Simulation summary

[vdW-DF-cx] monoclinic PdCrSe4 in P2/m: cell volume = 119.8 Å³, number of atoms in the cell = 6
[GFN1-xTB (tight binding)] cubic PbGeSi4N8 in F-43m: cell volume = 567.6 Å³, number of atoms in the cell = 56, volume per atom = 10.14 Å³
[r²SCAN+rVV10] Cu2TcI6 in R-3: cell volume (hexagonal axes, 27 atoms) = 855.6 Å³
[r2SCAN meta-GGA] Zr2Nb in Cmcm: cell volume (12 atoms) = 257.5 Å³, volume per atom = 21.46 Å³
[r2SCAN meta-GGA] BaSe3 in Cmcm: cell volume (Z = 4) = 548.7 Å³
[SevenNet-0+D3(BJ) (machine-learned potential)] Hg2ZnTe3 in C2 (remark: doubtful: it relaxed to a cell whose proportions differ from the given one's by over 8%): cell volume (Z = 2) = 348.6 Å³
[HSE06 hybrid DFT] tetragonal Nb2VRh in P4/mmm: cell volume (Z = 1) = 62.00 Å³
[r²SCAN+D3(BJ)] tetragonal Mg2BeHgTe4 in P-42m: cell volume = 243.9 Å³, number of formula units Z = 1